Simulation summary

hybrid DFT (HSE06) run on beta-Ga2O3, nearest-neighbor Li_Ga–In_Ga pair finished: transition level above valence band (0/-1) = 1.37 eV, transition level below conduction band (0/-1) = 2.81 eV, transition level above valence band (-1/-2) = 1.68 eV, transition level below conduction band (-1/-2) = 2.51 eV
DFT (r2SCAN) run on Ba3Rh2H12 (space group P-3m1, No. 164) finished: hole mass (in the ab plane) = 13 m_e, hole mass (along c) = 5.3 m_e
DFT (r2SCAN) run on Nb4MoRu (space group P4/mmm, No. 123) finished: mean Bader charge (Nb) = 0.46 e, mean Bader charge (Mo) = -0.59 e, mean Bader charge (Ru) = -1.24 e
r2SCAN, harmonic run on HfTaWB2 (space group P42/mnm) finished: top of the phonon spectrum by r2SCAN = 628 cm⁻¹, lowest phonon among the waves that double the cell (negative if imaginary) by r2SCAN = 88 cm⁻¹, ratio of the lowest phonon gap's upper edge to its lower by r2SCAN (1 if there is no gap) = 2.18
r2SCAN+rVV10 run on C16H15NO3 (space group P-1, No. 2) finished: energy above hull = 226 meV/atom, cohesive energy = 5.05 eV/atom, density = 1.38 g/cm³
HSEsol run on TaW3S5Se3 (space group P3m1) finished: density of states within about 0.4 eV of the Fermi level = 0.155 states/eV per atom
DFT (PBEsol) run on Heusler MnCo2Si (space group Fm-3m) finished: net magnetic moment = 1.25 μB/atom; vs experiment: saturation moment per atom = 1.25 μB (L2_1 Heusler)
hybrid DFT (HSE06) run on Mn3CrO8 (space group R-3m, No. 166) finished: calculated least direct gap = 2.32 eV